Calculated properties

formula; symmetry; method; unit cell volume [Å³]; number of atoms in the cell
Y₂Si₄N₇; P1, No. 1; r2SCAN; 953.2; 78